Calculated properties

[r2SCAN] La2CuGa3Al4 (P-4m2): energy above hull = 36 meV/atom, cohesive energy = 4.00 eV/atom, states at Fermi level = 0.23 per eV per atom, unenhanced Sommerfeld coefficient = 5.5 mJ/(mol K²), density = 5.51 g/cm³
[r2SCAN] RhPt₃Ba₂O₁₂ (R3̄m): energy above hull = 65 meV/atom, cohesive energy = 4.55 eV/atom, states at Fermi level = 0.26 per eV per atom, unenhanced Sommerfeld coefficient = 11.2 mJ/(mol K²), density = 7.75 g/cm³, formation energy with spin-orbit coupling = -1.191 eV/atom
[r2SCAN] AlIn₅Sr₆ (Cmmm): energy above hull = 50 meV/atom, cohesive energy = 2.66 eV/atom, states at Fermi level = 0.51 per eV per atom, unenhanced Sommerfeld coefficient = 14.4 mJ/(mol K²), density = 4.73 g/cm³
[PBEsol] Cd₄AsP₇ (P2): mean linear thermal expansion coefficient at 300 K = 7.616 10⁻⁶/K, mean Grüneisen parameter at 300 K = 0.701, heat capacity at constant pressure at 300 K = 268.4 J/(mol K), entropy at 298.15 K = 376.9 J/(mol K)